Calculated properties

CsAlBr4 in Pnma by r2SCAN+rVV10 shifted to the HSE06 gap → onset of direct absorption at 1 per μm 5.92 eV, computed onset above band gap 0.29 eV, onset of direct absorption at 10 per μm 6.49 eV, direct absorption at 589 nm 0.00 per μm, efficiency of an ideal solar cell 0.5 μm thick by direct absorption 0.0 %
TiSnGeO₆ in P3̄1c, #163 by r2SCAN shifted to the HSE06 gap → onset of direct absorption at 1 per μm 4.57 eV, computed onset above band gap 0.47 eV, onset of direct absorption at 10 per μm 4.83 eV, direct absorption at 589 nm 0.00 per μm, efficiency of an ideal solar cell 0.5 μm thick by direct absorption 0.0 %
C14H20O2 in P-1 by r2SCAN+rVV10 shifted to the HSE06 gap → onset of direct absorption at 1 per μm 4.43 eV, computed onset above band gap 0.01 eV, onset of direct absorption at 10 per μm 4.48 eV, direct absorption at 589 nm 0.00 per μm, efficiency of an ideal solar cell 0.5 μm thick by direct absorption 0.0 %
Li3Y3ZrO8 in C222 by r2SCAN shifted to the HSE06 gap → onset of direct absorption at 1 per μm 6.23 eV, computed onset above band gap 0.32 eV, onset of direct absorption at 10 per μm 6.72 eV, direct absorption at 589 nm 0.00 per μm, efficiency of an ideal solar cell 0.5 μm thick by direct absorption 0.0 %
Na2Y3(TeO3)4Cl3 in C2/c by r2SCAN shifted to the HSE06 gap → onset of direct absorption at 1 per μm 4.77 eV, computed onset above band gap 0.08 eV, onset of direct absorption at 10 per μm 4.84 eV, direct absorption at 589 nm 0.00 per μm, efficiency of an ideal solar cell 0.5 μm thick by direct absorption 0.0 %
Ba2Mn2O5 in Pbam by r2SCAN+U shifted to the HSE06 gap → onset of direct absorption at 1 per μm 2.97 eV, computed onset above band gap 0.02 eV, onset of direct absorption at 10 per μm 3.28 eV, direct absorption at 589 nm 0.00 per μm, efficiency of an ideal solar cell 0.5 μm thick by direct absorption 4.8 %
SrAgAlF6 in P-31c by r2SCAN shifted to the HSE06 gap → onset of direct absorption at 1 per μm 6.39 eV, computed onset above band gap 1.27 eV, onset of direct absorption at 10 per μm 8.48 eV, direct absorption at 589 nm 0.00 per μm, efficiency of an ideal solar cell 0.5 μm thick by direct absorption 0.0 %
RbAgTmCl₅ in C2/c, #15 by r2SCAN+rVV10 shifted to the HSE06 gap (remark: 4f levels left out) → onset of direct absorption at 1 per μm 5.22 eV, computed onset above band gap 0.30 eV, onset of direct absorption at 10 per μm 5.60 eV, direct absorption at 589 nm 0.00 per μm, efficiency of an ideal solar cell 0.5 μm thick by direct absorption 0.0 %
Hg₃GeO₂F₆ in P3̄m1, #164 by r2SCAN+rVV10 shifted to the HSE06 gap → onset of direct absorption at 1 per μm 3.77 eV, computed onset above band gap 0.20 eV, onset of direct absorption at 10 per μm 5.67 eV, direct absorption at 589 nm 0.00 per μm, efficiency of an ideal solar cell 0.5 μm thick by direct absorption 0.4 %
MgAl2VO6 in P1 by r2SCAN+U shifted to the HSE06 gap → onset of direct absorption at 1 per μm 3.15 eV, computed onset above band gap 0.06 eV, onset of direct absorption at 10 per μm 4.78 eV, direct absorption at 589 nm 0.00 per μm, efficiency of an ideal solar cell 0.5 μm thick by direct absorption 2.2 %
C₁₂H₃₂Se₂Si₄ in P1̄, #2 by r2SCAN+rVV10 shifted to the HSE06 gap → onset of direct absorption at 1 per μm 4.84 eV, computed onset above band gap 0.32 eV, onset of direct absorption at 10 per μm 6.56 eV, direct absorption at 589 nm 0.00 per μm, efficiency of an ideal solar cell 0.5 μm thick by direct absorption 0.0 %
C₄H₁₀N₄Si in P2₁, #4 by r2SCAN+rVV10 shifted to the HSE06 gap → onset of direct absorption at 1 per μm 6.85 eV, computed onset above band gap 0.01 eV, onset of direct absorption at 10 per μm 6.98 eV, direct absorption at 589 nm 0.00 per μm, efficiency of an ideal solar cell 0.5 μm thick by direct absorption 0.0 %
KPuO3Cl in P21/m by r2SCAN shifted to the HSE06 gap → onset of direct absorption at 1 per μm 2.85 eV, computed onset above band gap 0.00 eV, onset of direct absorption at 10 per μm 2.89 eV, direct absorption at 589 nm 0.00 per μm, efficiency of an ideal solar cell 0.5 μm thick by direct absorption 6.4 %
CaPd(CO3)2 in R-3 by r2SCAN shifted to the HSE06 gap → onset of direct absorption at 1 per μm 3.37 eV, computed onset above band gap 0.08 eV, onset of direct absorption at 10 per μm 4.18 eV, direct absorption at 589 nm 0.00 per μm, efficiency of an ideal solar cell 0.5 μm thick by direct absorption 1.1 %
Y(SO₄)(OH) (yttrium hydroxysulfate) in P2₁/c, #14 by r2SCAN shifted to the HSE06 gap → onset of direct absorption at 1 per μm 7.68 eV, computed onset above band gap 0.12 eV, onset of direct absorption at 10 per μm 7.92 eV, direct absorption at 589 nm 0.00 per μm, efficiency of an ideal solar cell 0.5 μm thick by direct absorption 0.0 %
FrLuHgS₃ in Cmcm, #63 by r2SCAN+rVV10 shifted to the HSE06 gap → onset of direct absorption at 1 per μm 3.01 eV, computed onset above band gap 0.10 eV, onset of direct absorption at 10 per μm 3.94 eV, direct absorption at 589 nm 0.00 per μm, efficiency of an ideal solar cell 0.5 μm thick by direct absorption 4.6 %
PbCl2-type calcium fluoride by r2SCAN shifted to the HSE06 gap → onset of direct absorption at 1 per μm 10.06 eV, computed onset above band gap 0.04 eV, onset of direct absorption at 10 per μm 10.55 eV, direct absorption at 589 nm 0.00 per μm, efficiency of an ideal solar cell 0.5 μm thick by direct absorption 0.0 %
Ba₂SrGe₁₂O₂₇ in C2, #5 by r2SCAN shifted to the HSE06 gap → onset of direct absorption at 1 per μm 5.40 eV, computed onset above band gap 0.20 eV, onset of direct absorption at 10 per μm 6.23 eV, direct absorption at 589 nm 0.00 per μm, efficiency of an ideal solar cell 0.5 μm thick by direct absorption 0.0 %
TlMnP₃O₉ in Pnma, #62 by r2SCAN+U shifted to the HSE06 gap → onset of direct absorption at 1 per μm 5.34 eV, computed onset above band gap 0.09 eV, onset of direct absorption at 10 per μm 6.90 eV, direct absorption at 589 nm 0.00 per μm, efficiency of an ideal solar cell 0.5 μm thick by direct absorption 0.0 %
Ca₂ZnMoO₆ in R3, #146 by r2SCAN shifted to the HSE06 gap → onset of direct absorption at 1 per μm 3.89 eV, computed onset above band gap 0.00 eV, onset of direct absorption at 10 per μm 3.98 eV, direct absorption at 589 nm 0.00 per μm, efficiency of an ideal solar cell 0.5 μm thick by direct absorption 0.1 %
C₁₀H₁₄N₈O₅ in Pmmn, #59 by r2SCAN+rVV10 shifted to the HSE06 gap → onset of direct absorption at 1 per μm 6.51 eV, computed onset above band gap 0.16 eV, onset of direct absorption at 10 per μm 6.81 eV, direct absorption at 589 nm 0.00 per μm, efficiency of an ideal solar cell 0.5 μm thick by direct absorption 0.0 %
Li₂HPO₄ (dilithium hydrogen phosphate) in Pmn2₁, #31 by r2SCAN shifted to the HSE06 gap → onset of direct absorption at 1 per μm 7.85 eV, computed onset above band gap 0.73 eV, onset of direct absorption at 10 per μm 8.79 eV, direct absorption at 589 nm 0.00 per μm, efficiency of an ideal solar cell 0.5 μm thick by direct absorption 0.0 %
C₉H₁₈N₂O₃S in P2₁, #4 by r2SCAN+rVV10 shifted to the HSE06 gap → onset of direct absorption at 1 per μm 6.31 eV, computed onset above band gap 0.05 eV, onset of direct absorption at 10 per μm 6.37 eV, direct absorption at 589 nm 0.00 per μm, efficiency of an ideal solar cell 0.5 μm thick by direct absorption 0.0 %
ScIrCl6 in C2 by r2SCAN+rVV10 shifted to the HSE06 gap → onset of direct absorption at 1 per μm 3.75 eV, computed onset above band gap 0.14 eV, onset of direct absorption at 10 per μm 3.88 eV, direct absorption at 589 nm 0.00 per μm, efficiency of an ideal solar cell 0.5 μm thick by direct absorption 0.4 %
BaGe(BO3)2 in R-3 by r2SCAN shifted to the HSE06 gap → onset of direct absorption at 1 per μm 6.40 eV, computed onset above band gap 0.26 eV, onset of direct absorption at 10 per μm 6.86 eV, direct absorption at 589 nm 0.00 per μm, efficiency of an ideal solar cell 0.5 μm thick by direct absorption 0.0 %
Na7O2At3 in I4/mmm by r2SCAN shifted to the HSE06 gap → onset of direct absorption at 1 per μm 2.87 eV, computed onset above band gap 0.05 eV, onset of direct absorption at 10 per μm 4.53 eV, direct absorption at 589 nm 0.00 per μm, efficiency of an ideal solar cell 0.5 μm thick by direct absorption 6.0 %
NaMnP₂O₇ in P2₁, #4 by r2SCAN+U shifted to the HSE06 gap → onset of direct absorption at 1 per μm 3.27 eV, computed onset above band gap 0.04 eV, onset of direct absorption at 10 per μm 3.42 eV, direct absorption at 589 nm 0.00 per μm, efficiency of an ideal solar cell 0.5 μm thick by direct absorption 2.4 %
Ca2TeI2 in R-3m by r2SCAN+rVV10 shifted to the HSE06 gap → onset of direct absorption at 1 per μm 4.20 eV, computed onset above band gap 0.78 eV, onset of direct absorption at 10 per μm 4.20 eV, direct absorption at 589 nm 0.00 per μm, efficiency of an ideal solar cell 0.5 μm thick by direct absorption 0.0 %
PbMg(CO₃)₂ in R3̄, #148 by r2SCAN shifted to the HSE06 gap with spin–orbit coupling → onset of direct absorption at 1 per μm 5.29 eV, computed onset above band gap 0.10 eV, onset of direct absorption at 10 per μm 5.29 eV, direct absorption at 589 nm 0.00 per μm, efficiency of an ideal solar cell 0.5 μm thick by direct absorption 0.0 %
Li(NH₃)₂Br in C2/c, #15 by r2SCAN+rVV10 shifted to the HSE06 gap → onset of direct absorption at 1 per μm 5.63 eV, computed onset above band gap 0.15 eV, onset of direct absorption at 10 per μm 6.29 eV, direct absorption at 589 nm 0.00 per μm, efficiency of an ideal solar cell 0.5 μm thick by direct absorption 0.0 %
Cs₂Cr₂UO₉(NO₃)₂ in P1̄, #2 by r2SCAN shifted to the HSE06 gap → onset of direct absorption at 1 per μm 3.96 eV, computed onset above band gap 0.00 eV, onset of direct absorption at 10 per μm 4.19 eV, direct absorption at 589 nm 0.00 per μm, efficiency of an ideal solar cell 0.5 μm thick by direct absorption 0.0 %
Cs₂LiHSe in Amm2, #38 by r2SCAN+rVV10 shifted to the HSE06 gap → onset of direct absorption at 1 per μm 3.77 eV, computed onset above band gap 0.58 eV, onset of direct absorption at 10 per μm 4.05 eV, direct absorption at 589 nm 0.00 per μm, efficiency of an ideal solar cell 0.5 μm thick by direct absorption 1.0 %